Computed values

| Formula | Space group | Theory | Remark | Result |
|---|---|---|---|---|
| YSc2GaO (yttrium scandium gallium oxide) | Cmcm | MACE-MPA-0 (machine-learned potential) | - | cell volume (Z = 4) 365.3 Å³; volume per atom 18.26 Å³ |
| MoAu3 | I4/mmm | EAM (force field) | doubtful: it relaxed to a cell whose proportions differ from the given one's by over 8% | conventional cell volume 137.9 Å³; number of atoms in the cell 8 |
| ScGe2SbS5 | Cm | HSE12+SOC | - | unit cell volume 428.5 Å³; number of atoms in the cell 18; volume per atom 23.80 Å³ |
| ReAlGe | P4/nmm | r²SCAN | - | volume of the unit cell (Z = 2) 85.98 Å³ |
| Sr3YAl8 intermetallic | P3m1 | GGA-PBEsol | - | volume of the conventional unit cell (12 atoms) 265.3 Å³ |
| SrSnSe2 (strontium tin selenide) | Pmc21 | GGA-PBEsol | - | unit cell volume (Z = 2) 229.8 Å³ |
| Ir7In intermetallic | Fm-3m | HSE06 | - | conventional cell volume 465.3 Å³; number of atoms in the cell 32 |
| RbIBrCl | R3m | WC | - | conventional cell volume (hexagonal axes) 414.0 Å³; number of formula units Z 3 |
| In5Ga3Se8 (indium gallium selenide) | P3m1 | rev-vdW-DF2 | - | unit cell volume 449.4 Å³; number of atoms in the cell 16 |
| GaPa3N6 (gallium protactinium nitride) | Cmc21 | r²SCANh | - | cell volume V (40 atoms) 554.8 Å³ |
| TaVO5 (tantalum vanadium oxide) | Pnma | r²SCAN | - | conventional cell volume 367.4 Å³; number of atoms in the cell 28; volume per atom 13.12 Å³ |
| Ni2Rh3TiHf2B | Amm2 | MACE-MPA-0 (machine-learned potential) | - | unit cell volume (18 atoms) 252.1 Å³; volume per atom 14.00 Å³ |